First-principles data

r2SCAN gives Ta3BC2 in I4/mmm, tetragonal a reflectance (450 nm) of 35 %, a reflectance (550 nm) of 38 %, a reflectance (633 nm) of 34 % and a reflectance (650 nm) of 34 %.

r2SCAN predicts that NpMn2Si2 in I4/mmm, tetragonal has a reflectance (450 nm) of 45 %, a reflectance (550 nm) of 50 %, a reflectance (633 nm) of 52 % and a reflectance (650 nm) of 53 %.

r2SCAN gives MgRh4Ir in C2/m, monoclinic a reflectance (450 nm) of 72 %, a reflectance (550 nm) of 74 %, a reflectance (633 nm) of 76 % and a reflectance (650 nm) of 77 %.

r2SCAN predicts that La3PdPt2Pb3 in P-62m has a reflectance (450 nm) of 44 %, a reflectance (550 nm) of 50 %, a reflectance (633 nm) of 56 % and a reflectance (650 nm) of 56 %.

r2SCAN predicts that Zr3NiGe3 in C2/m, monoclinic has a reflectance (450 nm) of 45 %, a reflectance (550 nm) of 48 %, a reflectance (633 nm) of 49 % and a reflectance (650 nm) of 50 %.

r2SCAN predicts that Sc3NSe in Cmcm has a reflectance (450 nm) of 30 %, a reflectance (550 nm) of 37 %, a reflectance (633 nm) of 46 % and a reflectance (650 nm) of 47 %.

r2SCAN predicts that Ag2Au4Ga in C2/m, monoclinic has a reflectance (450 nm) of 63 %, a reflectance (550 nm) of 76 %, a reflectance (633 nm) of 78 % and a reflectance (650 nm) of 79 %.

r2SCAN gives LaRuGa3 in Pm-3m a reflectance (450 nm) of 50 %, a reflectance (550 nm) of 40 %, a reflectance (633 nm) of 42 % and a reflectance (650 nm) of 42 %.

r2SCAN gives SrPdIn2 in Cmcm, orthorhombic a reflectance (450 nm) of 52 %, a reflectance (550 nm) of 52 %, a reflectance (633 nm) of 51 % and a reflectance (650 nm) of 52 %.

r2SCAN gives YMg8Cu4 in I4/mmm, tetragonal a reflectance (450 nm) of 63 %, a reflectance (550 nm) of 64 %, a reflectance (633 nm) of 63 % and a reflectance (650 nm) of 64 %.

r2SCAN predicts that BaSr3Ag4 in Im-3m has a reflectance (450 nm) of 51 %, a reflectance (550 nm) of 38 %, a reflectance (633 nm) of 33 % and a reflectance (650 nm) of 33 %.

r2SCAN predicts that ordered Cu2Sn0.5Ge0.5 in Cmcm, orthorhombic has a reflectance (450 nm) of 62 %, a reflectance (550 nm) of 69 %, a reflectance (633 nm) of 75 % and a reflectance (650 nm) of 76 %.

r2SCAN+rVV10 predicts that InSbTe2 in R3m has a reflectance (450 nm) of 68 %, a reflectance (550 nm) of 67 %, a reflectance (633 nm) of 68 % and a reflectance (650 nm) of 67 %.

r2SCAN gives YRhH3 in Cmcm a reflectance (450 nm) of 33 %, a reflectance (550 nm) of 50 %, a reflectance (633 nm) of 57 % and a reflectance (650 nm) of 57 %.

r2SCAN gives Ca2CuGe6 in Amm2, orthorhombic a reflectance (450 nm) of 57 %, a reflectance (550 nm) of 62 %, a reflectance (633 nm) of 63 % and a reflectance (650 nm) of 64 %.

r2SCAN predicts that Fe in R-3m, rhombohedral has a reflectance (450 nm) of 55 %, a reflectance (550 nm) of 56 %, a reflectance (633 nm) of 58 % and a reflectance (650 nm) of 58 %.